HISS+SOC predicts that WRu3 (Pm-3m) has a calculated band gap of 0.00 eV.
HSE gives rhombohedral BaNb2O3(AsO4)2 (#166) a calculated band gap of 3.64 eV.